{"formula": "Cr2(CN2)3", "sg": "R-3c", "xc": "r²SCAN", "V(300 K) [Å^3/atom]": 11.19, "ρ(300 K) [g/cm^3]": 3.02, "B_static [GPa]": 90, "bulk modulus K at T = 0 K [GPa]": 88, "bulk modulus K at T = 300 K [GPa]": 88, "isobaric heat capacity at 300 K [J/(mol K)]": 169}
{"formula": "NbCrB", "sg": "Pnma", "xc": "r²SCAN", "E above hull [meV atom⁻¹]": 86, "E_coh [eV per atom]": 5.85, "Fermi-level density of states [per eV per atom]": 0.40, "γ_band [mJ/(mol K²)]": 2.79, "ρ [g/cm^3]": 7.53}
{"formula": "SrCaRh2Ge2", "sg": "P4mm", "xc": "r²SCAN", "E above hull [meV atom⁻¹]": 26, "E_coh [eV per atom]": 4.53, "Fermi-level density of states [per eV per atom]": 0.62, "γ_band [mJ/(mol K²)]": 8.76, "ρ [g/cm^3]": 6.07}
{"formula": "Y2MgIrO6", "sg": "P2_1/c", "xc": "r²SCAN", "phonon contribution to the entropy (T = 50 K) [J/(mol K)]": 10, "phonon contribution to the entropy (T = 100 K) [J/(mol K)]": 44, "phonon contribution to the entropy (T = 200 K) [J/(mol K)]": 122, "phonon contribution to the entropy (T = 298 K) [J/(mol K)]": 191, "phonon contribution to the entropy (T = 600 K) [J/(mol K)]": 342, "phonon contribution to the entropy (T = 1000 K) [J/(mol K)]": 464}
{"formula": "CaMnFeF6", "sg": "P42nm", "xc": "r²SCAN+U", "phonon contribution to the entropy (T = 50 K) [J/(mol K)]": 18.0, "phonon contribution to the entropy (T = 100 K) [J/(mol K)]": 65.7, "phonon contribution to the entropy (T = 200 K) [J/(mol K)]": 161.1, "phonon contribution to the entropy (T = 298 K) [J/(mol K)]": 234.9, "phonon contribution to the entropy (T = 600 K) [J/(mol K)]": 380.7, "phonon contribution to the entropy (T = 1000 K) [J/(mol K)]": 492.3}
{"formula": "Ca2Ni3RhGe4", "sg": "P-4m2", "xc": "r²SCAN", "E above hull [meV atom⁻¹]": 28, "E_coh [eV per atom]": 4.52, "Fermi-level density of states [per eV per atom]": 0.42, "γ_band [mJ/(mol K²)]": 9.9, "ρ [g/cm^3]": 6.59}
{"formula": "Ca2Pd6B", "sg": "P4/mmm", "xc": "r²SCAN", "E above hull [meV atom⁻¹]": 64, "E_coh [eV per atom]": 4.52, "Fermi-level density of states [per eV per atom]": 0.20, "γ_band [mJ/(mol K²)]": 4.32, "ρ [g/cm^3]": 8.36}
{"formula": "Ru2Ga2Ge", "sg": "P-3m1", "xc": "PBEsol+DMFT", "γ_el [mJ/(mol K²)]": 6.740}